Calculated properties

CrSe2 (space group P63/mmc), at 300 K
functional: r2SCAN+rVV10
cubic forces at classical thermal displacements percent of harmonic: 16
four phonon percent of heat carrying phonons scattering: 4
tunnelling percent of conductivity: 0.00

Si88C7H5 glass (ρ = 2.243 g/cm³)
functional: r2SCAN+rVV10
remark: a learned potential made the glass
harmonic heat capacity (100 K): 0.294 J/(g K)
harmonic heat capacity (150 K): 0.465 J/(g K)
harmonic heat capacity (200 K): 0.593 J/(g K)
harmonic heat capacity (250 K): 0.683 J/(g K)
harmonic heat capacity (300 K): 0.746 J/(g K)
harmonic heat capacity (400 K): 0.823 J/(g K)